DFT results

We ran r2SCAN+rVV10 on CsNbN2 [I-42d] and found that its magnetic moment is 0.00 μB/formula unit.
When ZrIr4S8 [P-3m1] is calculated with r2SCAN+rVV10, the total magnetic moment is 0.00 μB per formula unit.
We ran r2SCAN+rVV10 on SnNp2Cs2Se6 [No. 12] and found that its total spin moment per formula unit is 0.00 μB.
When δ′-Ti2N is calculated with PBEsol, the total magnetic moment is 0.00 μB per formula unit.
We ran r2SCAN+rVV10 on Sn3Sb4 [P-43m] and found that its magnetic moment is 0.00 μB per formula unit.
When Co3ZrSc2 [No. 123] is calculated with PBEsol (remark: another spin order may be lower), the total spin moment is 1.16 μB per formula unit.
When Ir2Y2Si [No. 12] is calculated with r2SCAN, the total spin moment is 0.00 μB/formula unit.
We ran r2SCAN on NbHfSi2 [No. 127] and found that its total magnetic moment is 0.00 μB per formula unit.